First-principles data

Within r2SCAN meta-GGA, lautite (CuAsS) (space group Pnma, #62) is found to have an occupied S 3p band centre relative to EF of -4.85 eV. Within r2SCAN+rVV10, CsYAuTe3 (space group Cmcm) is found to have an occupied Te 5s band centre relative to EF of -10.62 eV, a n(Te 5p) per atom summed over filled states of 4.6 and an occupied Te 5p band centre relative to EF of -1.90 eV. tetragonal EuAg2InS4 (space group I-42m, #121) was studied in r2SCAN meta-GGA, where its occupied In 5s band centre relative to EF equals -7.03 eV, its n(In 5p) per atom summed over filled states equals 1.6, its n(S 3p) per atom summed over filled states equals 4.8 and its occupied S 3p band centre relative to EF equals -3.21 eV. Within r2SCAN+rVV10, monoclinic Y6TeSe5 (space group C2/m, #12) is found to have an occupied Se 4p band centre relative to EF of -5.30 eV. Y6PtAs2S3 (space group C2/m) was studied in r2SCAN meta-GGA, where its occupied As 4p band centre relative to EF equals -3.07 eV, its n(S 3p) per atom summed over filled states equals 4.7 and its occupied S 3p band centre relative to EF equals -5.03 eV. Within r2SCAN meta-GGA, rhombohedral AgSbSe2 (space group R-3m, #166) is found to have an occupied Se 4p band centre relative to EF of -3.48 eV. Within r2SCAN+rVV10, rhombohedral La8As3Te4S (space group R-3m, #166) is found to have an occupied As 4p band centre relative to EF of -2.67 eV, a n(Te 5s) per atom summed over filled states of 1.6, an occupied Te 5s band centre relative to EF of -11.93 eV, a n(Te 5p) per atom summed over filled states of 4.4, an occupied Te 5p band centre relative to EF of -3.63 eV and a n(S 3p) per atom summed over filled states of 4.5. Within r2SCAN+rVV10, orthorhombic HgIn4Te3 (space group Pmn21, #31) is found to have an occupied Te 5s band centre relative to EF of -11.51 eV, a n(Te 5p) per atom summed over filled states of 4.3 and an occupied Te 5p band centre relative to EF of -3.08 eV. rhombohedral CaLaTeSe (space group R3m, #160) was studied in r2SCAN+rVV10, where its occupied Te 5p band centre relative to EF equals -3.73 eV, its n(Se 4p) per atom summed over filled states equals 4.9 and its occupied Se 4p band centre relative to EF equals -4.38 eV.